DFT results

- ScFeGe (space group P6̄2m, no. 189), (112̄0) surface plane: DFT-r2SCAN E_surf 1.63 J/m^2
- HfTi3Nb2 (space group C2/m): DFT-r2SCAN DOS at the Fermi level 1.28 per eV per atom